{"formula": "Ag3Rh(PO4)2", "sg": "C2/m", "case": "holes", "xc": "HSE06 + spin-orbit coupling", "absolute Seebeck coefficient S(T = 900 K) at doping level N = 1e+18 cm⁻³ [μV/K]": 790, "absolute Seebeck coefficient S(T = 900 K) at doping level N = 1e+19 cm⁻³ [μV/K]": 592, "absolute Seebeck coefficient S(T = 900 K) at doping level N = 1e+20 cm⁻³ [μV/K]": 394, "absolute Seebeck coefficient S(T = 900 K) at doping level N = 1e+21 cm⁻³ [μV/K]": 200}
{"formula": "BaY2Se4", "sg": "Pnma, no. 62", "xc": "r²SCAN+rVV10", "K_0 [GPa]": 57}
{"formula": "AgBiGe2Se6", "sg": "C2/c, no. 15", "xc": "r²SCAN+rVV10", "formation energy relative to the convex hull [meV per atom]": 61, "cohesive energy (E_coh) [eV per atom]": 3.26, "density ρ [g/cc]": 5.85, "formation energy with SOC [eV per atom]": -0.226}
{"formula": "Ca2MnZrO6", "sg": "P21/c, no. 14", "xc": "r²SCAN+U", "rms displacement u_rms of Ca along [100] at T = 298 K [Å]": 0.080, "r.m.s. amplitude of vibration of calcium parallel to the b axis at 298 K [Å]": 0.080, "r.m.s. amplitude of thermal vibration of Ca along the c-axis at T = 298 K [Å]": 0.082, "rms displacement u_rms of Mn along [100] at T = 298 K [Å]": 0.051, "r.m.s. amplitude of vibration of manganese parallel to the b axis at 298 K [Å]": 0.051, "r.m.s. amplitude of thermal vibration of Mn along the c-axis at T = 298 K [Å]": 0.051}
{"formula": "PtCr2O8", "sg": "C2/m", "xc": "r²SCAN + spin-orbit coupling", "remark": "The undoped crystal's own electrons and holes change the coefficient by 10 μV/K or more up to 10¹⁹ per cm³ at 900 K, and the second set's often at heavier doping and lower temperature too. Those values, of which some even have their sign reversed, hang on the gap, and on giving electrons and holes the same relaxation time. r2SCAN usually makes a gap too narrow. HSE06 gives these bands a gap of 2.12 eV", "intrinsic Seebeck coefficient at 600 K with DOS scattering [μV/K]": -595, "intrinsic Seebeck coefficient at 900 K with DOS scattering [μV/K]": -377}
{"formula": "AgAuP3", "sg": "C2/m, no. 12", "xc": "r²SCAN + spin-orbit coupling", "remark": "The undoped crystal's own electrons and holes change the coefficient by 10 μV/K or more up to 10¹⁸ per cm³ at 300 K, up to 10¹⁹ at 600 K and up to 10²⁰ at 900 K, and the second set's often at heavier doping and lower temperature too. Those values, of which some even have their sign reversed, hang on the gap, and on giving electrons and holes the same relaxation time. r2SCAN usually makes a gap too narrow. HSE06 gives these bands a gap of 0.56 eV", "intrinsic conductivity normalised by the relaxation time τ at room temperature [×10¹⁸ per Ω m s]": 0.039, "intrinsic conductivity normalised by the relaxation time τ at 600 K [×10¹⁸ per Ω m s]": 0.59, "intrinsic conductivity normalised by the relaxation time τ at 900 K [×10¹⁸ per Ω m s]": 1.9}
{"formula": "Y2Cu4InGe3", "sg": "P-4m2", "xc": "r2SCAN meta-GGA", "formation energy from the elements [eV per atom]": -0.5}
{"formula": "La (111) on a B-terminated YB2 (0001) substrate", "xc": "r²SCAN+rVV10", "W_sep [J/m^2]": 4.37, "work of adhesion (capped at twice the metal surface energy) [J/m^2]": 1.70, "Young–Dupré contact angle [deg]": 0, "interfacial separation [Å]": 1.95}